Q: What does r2SCAN give for CaLaRh4In2 in P-6m2?
A: The ε_2 at 3 eV excluding the intraband (Drude) term is 12 and the ε_2 at 5 eV excluding the intraband (Drude) term is 6.0.

Task: estimate the r2SCAN+rVV10 result for AuAlSe2 in P21/m.
Answer: ε_2 at 0.5 eV excluding the intraband (Drude) term 7.7, ε_2 at 0.75 eV excluding the intraband (Drude) term 27, ε_2 at 1 eV excluding the intraband (Drude) term 11, ε_2 at 1.25 eV excluding the intraband (Drude) term 5.9, ε_2 at 1.5 eV excluding the intraband (Drude) term 4.1 and ε_2 at 2 eV excluding the intraband (Drude) term 2.9

Q: What does r2SCAN give for Ba2Al7Si in P-4m2?
A: The ε_2 at 0.5 eV excluding the intraband (Drude) term is 31, the ε_2 at 0.75 eV excluding the intraband (Drude) term is 28, the ε_2 at 1 eV excluding the intraband (Drude) term is 24, the ε_2 at 1.25 eV excluding the intraband (Drude) term is 24, the ε_2 at 1.5 eV excluding the intraband (Drude) term is 26 and the ε_2 at 2 eV excluding the intraband (Drude) term is 30.

Task: estimate the r2SCAN result for SrCoAl2 in Cmcm.
Answer: ε_2 at 0.5 eV excluding the intraband (Drude) term 86, ε_2 at 0.75 eV excluding the intraband (Drude) term 40, ε_2 at 1 eV excluding the intraband (Drude) term 27, ε_2 at 1.25 eV excluding the intraband (Drude) term 22, ε_2 at 1.5 eV excluding the intraband (Drude) term 15 and ε_2 at 2 eV excluding the intraband (Drude) term 10

Q: What does r2SCAN give for Ta5AuS in F-43m?
A: The ε_2 at 3 eV excluding the intraband (Drude) term is 18 and the ε_2 at 5 eV excluding the intraband (Drude) term is 14.

Task: estimate the r2SCAN result for SrZn2Ga2 in I4/mmm.
Answer: ε_2 at 3 eV excluding the intraband (Drude) term 16 and ε_2 at 5 eV excluding the intraband (Drude) term 5.1

Q: What does r2SCAN give for Y4InN2S in P-6m2?
A: The ε_2 at 3 eV excluding the intraband (Drude) term is 4.4 and the ε_2 at 5 eV excluding the intraband (Drude) term is 6.1.

Task: estimate the r2SCAN result for Sr5Si4 in C2/m.
Answer: ε_2 at 0.5 eV excluding the intraband (Drude) term 13, ε_2 at 0.75 eV excluding the intraband (Drude) term 8.7, ε_2 at 1 eV excluding the intraband (Drude) term 6.2, ε_2 at 1.25 eV excluding the intraband (Drude) term 8.5, ε_2 at 1.5 eV excluding the intraband (Drude) term 9.8 and ε_2 at 2 eV excluding the intraband (Drude) term 12

Task: estimate the r2SCAN+rVV10 result for In2GaBi in P4/mmm.
Answer: ε_2 at 0.5 eV excluding the intraband (Drude) term 84, ε_2 at 0.75 eV excluding the intraband (Drude) term 88, ε_2 at 1 eV excluding the intraband (Drude) term 76, ε_2 at 1.25 eV excluding the intraband (Drude) term 65, ε_2 at 1.5 eV excluding the intraband (Drude) term 50 and ε_2 at 2 eV excluding the intraband (Drude) term 24

Task: estimate the r2SCAN+rVV10 result for AuSbSe in Pmn21.
Answer: ε_2 at 3 eV excluding the intraband (Drude) term 12 and ε_2 at 5 eV excluding the intraband (Drude) term 7.6

Q: What does r2SCAN+rVV10 give for HfTiBi4 in I422?
A: The ε_2 at 0.5 eV excluding the intraband (Drude) term is 61, the ε_2 at 0.75 eV excluding the intraband (Drude) term is 45, the ε_2 at 1 eV excluding the intraband (Drude) term is 41, the ε_2 at 1.25 eV excluding the intraband (Drude) term is 38, the ε_2 at 1.5 eV excluding the intraband (Drude) term is 31 and the ε_2 at 2 eV excluding the intraband (Drude) term is 31.

Task: estimate the r2SCAN result for TiRhIrIn in I-4m2.
Answer: ε_2 at 0.5 eV excluding the intraband (Drude) term 5.3, ε_2 at 0.75 eV excluding the intraband (Drude) term 12, ε_2 at 1 eV excluding the intraband (Drude) term 16, ε_2 at 1.25 eV excluding the intraband (Drude) term 15, ε_2 at 1.5 eV excluding the intraband (Drude) term 18 and ε_2 at 2 eV excluding the intraband (Drude) term 28